Calculated properties

RhFeNb6 in I4/mmm, tetragonal by DFT-r2SCAN -> unit-cell volume 268.2 Å³, number of atoms in the cell 16, volume per atom 16.76 Å³
yuanjiangite (SnAu) by DFT (LDA) -> volume of the conventional unit cell (4 atoms) 87.80 Å³
Al4As3P in Pm-3m, cubic by GFN1-xTB (tight binding) -> unit-cell volume 132.6 Å³, number of atoms in the cell 8
AlPdMg4 in I422, tetragonal by DFT-PBEsol -> cell volume 233.0 Å³, number of formula units Z 2
Ga2CuPtTi2 in P-6m2, hexagonal by DFT-r2SCAN -> volume of the unit cell (6 atoms) 89.94 Å³
Mo2Ge in I4/mcm, tetragonal by DFT-r2SCAN -> volume of the conventional unit cell 183.6 Å³, number of formula units Z 4, volume per atom 15.30 Å³
Rh2AgS4 in Fd-3m, cubic by DFT-r2SCAN -> volume of the conventional unit cell 1027 Å³, number of formula units Z 8
D022 NbAl3 in I4/mmm by DFT-PBEsol -> conventional cell volume (Z = 2) 125.0 Å³
CdZn2Hg3S3Se3 in P31m, trigonal by DFT-PBEsol -> conventional cell volume (Z = 1) 296.4 Å³, volume per atom 24.70 Å³
AgMg5 in R32, rhombohedral by LAK -> conventional cell volume (hexagonal axes) 377.9 Å³, number of atoms in the cell 18, volume per atom 21.00 Å³
ReP3 in Pnma, orthorhombic by DFT-r2SCAN -> cell volume (16 atoms) 248.3 Å³
LaRh2Zn4 in I4/mmm by DFT-HSE06 -> cell volume 231.2 Å³, number of atoms in the cell 14, volume per atom 16.51 Å³
Ni2ZrCd in P4/mmm, tetragonal by DFT (LDA) -> cell volume V (Z = 1) 59.67 Å³
Zn2Hg2MgSe5 in I-4m2, tetragonal by MACE-MPA-0 (machine-learned potential) -> unit cell volume 543.4 Å³, number of atoms in the cell 20
BeCaBaSb2 in Cmc21, orthorhombic by DFT-PBEsol -> cell volume V (Z = 4) 578.0 Å³
Y2NBrCl2 in C2/m, monoclinic by r2SCAN+rVV10 -> unit cell volume (24 atoms) 581.5 Å³, volume per atom 24.23 Å³